PBEsol predicts that MoTiN2 in P-6m2 has a softest optical mode frequency at q = 0 (negative if unstable) of 180.6 cm-1, a basal-plane resistivity due to electron-phonon scattering at 300 K of 50.45 micro-ohm cm, a phonon-limited electrical resistivity ρc at 300 K of 77.84 micro-ohm cm, a dimensionless electron–phonon coupling λel-ph of 0.831 and an electron MFP at 300 K of 2.171 nm. PBEsol gives YAuGa in P63/mmc a softest optical mode frequency at q = 0 (negative if unstable) of 33.17 cm-1.